Simulation summary

Crystal, Symmetry, Theory, Permittivity at 633 nm (ε1), Permittivity at 633 nm (ε2)
yttrium copper phosphide Y2Cu4P5, I4/mmm, r²SCAN, 1.7, 11